DFT results

AlAuSc₂ [P4/mmm, no. 123] by PET-OMat-S (machine-learned potential) -> unit cell volume 78.97 Å³, number of formula units Z 1, volume per atom 19.74 Å³
Mn₃CaCs₄F₁₂ [R-3m, no. 166] by PBE+U -> cell volume (hexagonal axes, 60 atoms) 1138 Å³